DFT results

Within AM05, neutral Va_Ga (site 3 of 3) in tetragonal MgLa₂Au₃Ga₄ (P-4m2) (30 atoms/cell) is found to have a density of electronic states g(E) within roughly 0.4 eV on either side of the Fermi level of 0.532 states/eV per atom.
F_S in cubic magnesium thioindate (Fd-3m) (growth conditions giving the lowest defect formation energy) was studied in r2SCAN with HSE06 band edges (remark: further charges may be stable), where its formation energy ΔEf with the Fermi level at the center of the bandgap equals 0.76 eV.
tetragonal ZrTiGe₂Sb₂ (P4mm) was studied in r2SCAN meta-GGA, where its bulk modulus B equals 106 GPa.
Within r2SCAN meta-GGA, NaInSn2 (P212121) is found to have a shear modulus of 20 GPa and a modulus of elasticity in tension of 51 GPa.
RaMnN2 (Cmce) was studied in r2SCAN with spin–orbit coupling, where its magnetocrystalline anisotropy coefficient equals 0.15 MJ/m³.
Within r2SCAN meta-GGA, Ag2ZnSiSe4 (Pc) is found to have a ΔHf of -0.47 eV per atom.
Within HSEsol, In3AsSe3 (Cm) is found to have a ΔHf of -0.54 eV per atom.
antifluorite dimagnesium plumbide was studied in SCAN, where its bulk modulus B equals 42 GPa. In the lab, Mg2Pb (Fm-3m) shows a bulk modulus of 38.6 GPa (Voigt average from measured stiffnesses).
rhombohedral YOF(0001)/cubic CeO₂(111) was studied in r2SCAN+rVV10, where its separation work equals 1.53 J m-2, its shortest interfacial contact distance equals 2.38 Å and its interfacial dipole equals 0.488 eV.
Within r2SCAN meta-GGA, monoclinic Rb₃K₂IrO₆ (C2/m) is found to have an average atomic basin volume of rubidium from Bader analysis of 24.8 Å3, an average atomic basin volume of potassium from Bader analysis of 18.7 Å3, an average atomic basin volume of iridium from Bader analysis of 10.5 Å3 and an average atomic basin volume of oxygen from Bader analysis of 15.2 Å3.
Within r2SCAN meta-GGA, tetragonal WRh (P4/mmm) is found to have a shortest Rh–Rh distance of 2.74 Å and a shortest W–W distance of 2.74 Å.
Within HSE06 hybrid DFT, Cᵢ in a-AlN (mean of the individual site values) (remark: this method missed its lab check in oxides; a learned potential made the glass; only 2 of 6 sites gave a value) is found to have a vertical trap level above the valence band edge for q = 0 → -1 of 3.76 eV and a vertical transition level (0 → -1), depth below the conduction band minimum of -0.22 eV.
Within r2SCAN meta-GGA, SrMgF4 (I41/a) is found to have an energy above the ground-state hull of 65 meV atom⁻¹, a cohesive energy Ec of 5.14 eV per atom and a mass density of 3.68 g/cc. In experiments on SrMgF4 (Cmcm), the density is 3.9 g/cm³ (X-ray density, X-ray powder diffraction).
Within r2SCAN with HSE06 band edges, YGa₂ on GaSb(001) (remark: this method failed its lab check) is found to have a ΦBn of 0.18 eV and a ΦBp of 0.36 eV.
triclinic CeInSiS₄ (P-1) was studied in HSE06 hybrid DFT, where its calculated minimum direct band gap equals 2.72 eV.
monoclinic Cs₂GaBSe₄ (C2) was studied in HSE06 hybrid DFT, where its calculated bandgap energy equals 3.32 eV.
Within r2SCAN+U, monoclinic RbFeCl₃ (C2/c) is found to have an energy above the ground-state hull of 0.0 meV atom⁻¹ and a mass density of 3.13 g/cc.
triclinic CsYSn₂Cl₈ (P-1) was studied in r2SCAN+rVV10, where its energy above the ground-state hull equals 68 meV atom⁻¹, its cohesive energy Ec equals 3.75 eV per atom, its mass density equals 3.31 g/cc and its formation energy per atom including spin-orbit coupling equals -1.869 eV per atom.
Within DD-RSH-CAM, Hᵢ in orthorhombic Sr₂ZnO₃ (Pnma) is found to have a (1+/1−) CTL above the VBM of 4.51 eV and a (1+/1−) CTL below the CBM of 1.27 eV.
Within HSE06 hybrid DFT, F_Te in monoclinic Sc₂GeTe₄ (C2/m) (4i site at (0.12, 0, 0.46)) is found to have a (1+/0) CTL above the VBM of 0.80 eV and a (1+/0) CTL below the CBM of 0.00 eV.
tetragonal CuGaSnSe₄ (I-4) was studied in HSE06 with spin–orbit coupling, where its intrinsic a-axis conductivity per unit relaxation time (σa/τ) at T = 900 K equals 0.0017 ×10¹⁸ per Ω m s and its intrinsic σ/τ along c at 900 K equals 0.0012 ×10¹⁸ per Ω m s.
Within r2SCAN+rVV10, cubic Pd(100)/TaN(10-11) (P-6m2), lattice match 3 is found to have a separation work of 5.25 J m-2, a shortest interfacial contact distance of 2.50 Å and a contact potential of 0.899 eV.
Within r2SCAN meta-GGA, rhombohedral La₄MgZn₂ (R-3m) is found to have a width of the hyperbolic frequency range of 0.00 eV and an absorptive part ε2 of the interband dielectric function averaged from 800 to 2500 nm of 38.
cubic Rb₂BiCuBr₆ (Fm-3m) was studied in r2SCAN+rVV10, where its shortest Cu–Br distance equals 2.60 Å, its shortest Bi–Br distance equals 2.84 Å and its shortest Rb–Br distance equals 3.85 Å.
Within r2SCAN meta-GGA, CaTlH (P4/nmm) is found to have a Ca 3d partial density of states at the Fermi level per eV per Ca atom of 0.20, a Tl 6s partial density of states at the Fermi level per eV per Tl atom of 0.047, a Tl 6p partial density of states at the Fermi level per eV per Tl atom of 0.45 and a H 1s partial density of states at the Fermi level per eV per H atom of 0.017.
Within r2SCAN with spin–orbit coupling, monoclinic Na₂SnSiO₄(CO₃) (P2₁/m) is found to have a SOC-induced valence-band spin splitting of 0.00 meV, a valence-band spin-splitting coefficient α of 0.00 eV Å, a CB spin splitting of 0.00 meV and a spin-splitting strength α in the conduction band of 0.00 eV Å.
Within vdW-DF-cx, Cu6Pd3Te5 (I4/mmm) is found to have a ΔHf of -0.09 eV per atom.
Within r2SCAN+rVV10, monoclinic ZnSb₂ (P2₁/c) is found to have a ΔHf of -0.06 eV per atom.
Within r2SCAN+rVV10, monoclinic Ag₂USe₃ (P2₁/m) is found to have an average atomic basin volume of silver from Bader analysis of 20.1 Å3, an average atomic basin volume of uranium from Bader analysis of 20.8 Å3 and an average atomic basin volume of selenium from Bader analysis of 27.9 Å3.
Within r2SCAN+D3(BJ), rhombohedral ScInSe₃ (R3m) is found to have a ΔHf of -1.31 eV per atom.
Within r2SCAN meta-GGA, SrCuF4 (I4/mcm) is found to have a mean on-site interatomic force constant (IFC) for Sr of 139 N/m, a mean on-site interatomic force constant (IFC) for Cu of 264 N/m and a mean on-site interatomic force constant (IFC) for F of 106 N/m.
Ba2MgSi2O7 (C2/c) was studied in r2SCAN meta-GGA, where its atomic volume equals 14.9 Å³ per atom.